Simulation summary

Y4CSe3 (I4/mmm) | DFT-r2SCAN (remark: metallic, and in good metals electrons carry most of the heat) | bulk over shear modulus: 1.53 | longitudinal sound speed: 5.34 km/s | transverse sound speed: 3.16 km/s | mean sound speed: 3.50 km/s | Debye temperature: 369 K | minimum lattice thermal conductivity: 0.82 W/(m K)
In2VO5 (Pna21) | r2SCAN+U | bulk over shear modulus: 2.26 | longitudinal sound speed: 6.78 km/s | transverse sound speed: 3.57 km/s | mean sound speed: 4.00 km/s | Debye temperature: 524 K | minimum lattice thermal conductivity: 1.5 W/(m K)
La2Pt4InSi3 (P-4m2) | DFT-r2SCAN (remark: metallic, and in good metals electrons carry most of the heat) | bulk over shear modulus: 3.32 | longitudinal sound speed: 4.29 km/s | transverse sound speed: 1.99 km/s | mean sound speed: 2.24 km/s | Debye temperature: 249 K | minimum lattice thermal conductivity: 0.64 W/(m K)
BaMg3Ir (Pm-3m) | DFT-r2SCAN (remark: metallic, and in good metals electrons carry most of the heat) | bulk over shear modulus: 2.45 | longitudinal sound speed: 3.91 km/s | transverse sound speed: 2.01 km/s | mean sound speed: 2.25 km/s | Debye temperature: 223 K | minimum lattice thermal conductivity: 0.49 W/(m K)
CaCu2SiSe4 (I-42m) | DFT-r2SCAN | bulk over shear modulus: 4.28 | longitudinal sound speed: 3.95 km/s | transverse sound speed: 1.67 km/s | mean sound speed: 1.89 km/s | Debye temperature: 197 K | minimum lattice thermal conductivity: 0.50 W/(m K)
BaPtGa (P213) | DFT-r2SCAN (remark: metallic, and in good metals electrons carry most of the heat) | bulk over shear modulus: 4.69 | longitudinal sound speed: 3.01 km/s | transverse sound speed: 1.23 km/s | mean sound speed: 1.39 km/s | Debye temperature: 138 K | minimum lattice thermal conductivity: 0.34 W/(m K)
CuS2F (C2221) | r2SCAN+rVV10 (remark: metallic, and in good metals electrons carry most of the heat) | bulk over shear modulus: 2.06 | longitudinal sound speed: 4.56 km/s | transverse sound speed: 2.47 km/s | mean sound speed: 2.76 km/s | Debye temperature: 328 K | minimum lattice thermal conductivity: 0.84 W/(m K)
Ti3Cu2O (P4132) | DFT-r2SCAN (remark: metallic, and in good metals electrons carry most of the heat) | bulk over shear modulus: 1.81 | longitudinal sound speed: 6.71 km/s | transverse sound speed: 3.78 km/s | mean sound speed: 4.21 km/s | Debye temperature: 539 K | minimum lattice thermal conductivity: 1.5 W/(m K)